formula, space group, system, theory, charge-state transition level (0/1-) referenced to the VBM [eV], charge-state transition level (0/1-) under the CBM [eV]
Cu₂BiLaO₂Se₂, P4mm, "N incorporated on the Se sublattice, site 1a at 0 0 0.48", DFT-HSE06, 0.37, 0.64
Cu2B2SeS3, C2, Cu vacancy, r²SCAN with HSE06 band edges, 0.09, 2.48